DFT results

Crystal, Space group, System, Theory, Result
BiCuOSe (bismuth copper selenium oxide), P4/nmm, -, r²SCAN shifted to the HSE06 gap, refractive index perpendicular to the c axis at 589 nm 4.20; refractive index along the c axis at 589 nm 4.27
scheelite-type neodymium orthoarsenate, -, holes in the valence band, HSE, largest ratio of power factor to scattering time at 300 K 20 ×10¹⁰ W/(m K² s); largest ratio of power factor to scattering time at 600 K 31 ×10¹⁰ W/(m K² s); largest ratio of power factor to scattering time at 900 K 35 ×10¹⁰ W/(m K² s)
Pb3Mg2S3Se2, R3m, -, GGA-PBEsol, B0 62 GPa
Be2CaRb2S4, C2/m, -, r²SCAN, electron effective mass m* 0.65 m0